Calculated properties

- Al3CoNiPt (P4mm, no. 99): LDA density of states within about 0.2 eV of the Fermi level 0.482 states/eV per atom
- CrO5P (Pnma, no. 62): r2SCAN+U shifted to the HSE06 gap refractive index at long wavelengths 1.97, electronic permittivity 3.89, refractive index at 589 nm 2.05, birefringence at long wavelengths 0.140, birefringence at 589 nm 0.155, Abbe number 17